Simulation summary

r2SCAN with spin–orbit coupling predicts that p-type conduction in Be8 Na6 O11 (P1̄) has a Seebeck coefficient (1e+18 cm⁻³ doping, 900 K) of 826 μV/K, a Seebeck coefficient (1e+19 cm⁻³ doping, 900 K) of 628 μV/K, a Seebeck coefficient (1e+20 cm⁻³ doping, 900 K) of 430 μV/K and a Seebeck coefficient (1e+21 cm⁻³ doping, 900 K) of 231 μV/K.
HSE06 with spin–orbit coupling predicts that conduction-band electrons in Se6 Ti1 Zr2 (C2/m) has a Seebeck coefficient (1e+18 cm⁻³ doping, 900 K) of 63 μV/K, a Seebeck coefficient (1e+19 cm⁻³ doping, 900 K) of -139 μV/K, a Seebeck coefficient (1e+20 cm⁻³ doping, 900 K) of -321 μV/K and a Seebeck coefficient (1e+21 cm⁻³ doping, 900 K) of -151 μV/K.
r2SCAN with spin–orbit coupling predicts that holes in HfZrO4 (I41md) has a Seebeck coefficient (1e+18 cm⁻³ doping, 900 K) of 730 μV/K, a Seebeck coefficient (1e+19 cm⁻³ doping, 900 K) of 532 μV/K, a Seebeck coefficient (1e+20 cm⁻³ doping, 900 K) of 336 μV/K and a Seebeck coefficient (1e+21 cm⁻³ doping, 900 K) of 160 μV/K.
r2SCAN with spin–orbit coupling predicts that p-type conduction in Al3 Nb1 O14 Si2 Sr3 (P321) has a Seebeck coefficient (1e+18 cm⁻³ doping, 900 K) of 818 μV/K, a Seebeck coefficient (1e+19 cm⁻³ doping, 900 K) of 620 μV/K, a Seebeck coefficient (1e+20 cm⁻³ doping, 900 K) of 422 μV/K and a Seebeck coefficient (1e+21 cm⁻³ doping, 900 K) of 222 μV/K.
HSE06 with spin–orbit coupling predicts that conduction-band electrons in In1 O8 P2 Y1 (I4̄m2) has a Seebeck coefficient (1e+18 cm⁻³ doping, 900 K) of -560 μV/K, a Seebeck coefficient (1e+19 cm⁻³ doping, 900 K) of -364 μV/K, a Seebeck coefficient (1e+20 cm⁻³ doping, 900 K) of -179 μV/K and a Seebeck coefficient (1e+21 cm⁻³ doping, 900 K) of -65 μV/K.
r2SCAN with spin–orbit coupling predicts that conduction-band electrons in Ba1 N4 Sr1 Ti2 (P4mm) (remark: The undoped crystal's own electrons and holes change the coefficient by 10 μV/K or more up to 10¹⁸ per cm³ at 900 K, and the second set's often at heavier doping and lower temperature too. Those values hang on the gap, and on giving electrons and holes the same relaxation time. r2SCAN usually makes a gap too narrow. HSE06 gives these bands a gap of 1.83 eV) has a Seebeck coefficient (1e+18 cm⁻³ doping, 900 K) of -522 μV/K, a Seebeck coefficient (1e+19 cm⁻³ doping, 900 K) of -359 μV/K and a Seebeck coefficient (1e+20 cm⁻³ doping, 900 K) of -164 μV/K.
r2SCAN with spin–orbit coupling predicts that p-type conduction in Mo1 S1 Se1 (P3̄m1) (remark: The undoped crystal's own electrons and holes change the coefficient by 10 μV/K or more up to 10¹⁹ per cm³ at 900 K, and the second set's often at heavier doping and lower temperature too. Those values hang on the gap, and on giving electrons and holes the same relaxation time. r2SCAN usually makes a gap too narrow. HSE06 gives these bands a gap of 1.29 eV) has a Seebeck coefficient (1e+18 cm⁻³ doping, 900 K) of 103 μV/K, a Seebeck coefficient (1e+19 cm⁻³ doping, 900 K) of 398 μV/K, a Seebeck coefficient (1e+20 cm⁻³ doping, 900 K) of 228 μV/K and a Seebeck coefficient (1e+21 cm⁻³ doping, 900 K) of 62 μV/K.
r2SCAN with spin–orbit coupling predicts that p-type conduction in In1 Sb1 Se1 (Cm) has a Seebeck coefficient (1e+18 cm⁻³ doping, 900 K) of 658 μV/K, a Seebeck coefficient (1e+19 cm⁻³ doping, 900 K) of 466 μV/K, a Seebeck coefficient (1e+20 cm⁻³ doping, 900 K) of 273 μV/K and a Seebeck coefficient (1e+21 cm⁻³ doping, 900 K) of 108 μV/K.